Crystal	Symmetry	Method	Remark	Magnetic moment [μB per formula unit]
Co4Al3GaGe4	I4mm	AM05	another spin order may be lower	1.37
α-Cs2MoO4	-	r2SCAN+U	-	0.00
K3ReNCl5	P1	rev-vdW-DF2	-	0.00
Mn6CoRu	Cmmm	r²SCAN	-	8.92
hexagonal CrH	-	vdW-DF-cx	-	0.00
CoFeAl4	P4/mmm	r²SCAN	other calculations of this phase find no net moment	1.00
LaMoO4	C2/c	PBEsol	other calculations of this phase find no net moment	0.97
BiThTe	I4/mmm	PBE	-	0.00
inverse Heusler Mn2CoGe	F-43m	PBEsol+SOC	doubtful	3.00
Th3NiSi	Pmc2_1	r²SCAN	-	0.00
Sn(PO4)F	Pnma	r²SCAN	-	0.00
Sr2Pd2Al	Fdd2	r²SCAN	-	0.00